First-principles data

[DFT (r2SCAN)] rhombohedral Zn3Cd8Hg6La2 (R-3m): mass density = 10.33 g/cm3, energy relative to the most stable decomposition products = 51 meV/atom, crystal binding energy relative to isolated atoms = 1.45 eV/atom, density of states at the Fermi energy = 0.29 per eV per atom
[DFT (PBE)] PbFCl-type lanthanum oxyiodide: mass density = 5.301 g/cm3, mean nearest-neighbor separation = 2.770 angstrom, lattice parameter a = 4.163 angstrom, cell parameter along the c axis = 10.19 angstrom, avg. NN distance at the I site (18 neighbors) = 4.185 angstrom [experiment: a = 4.144, c = 9.126 Å (PbFCl type)]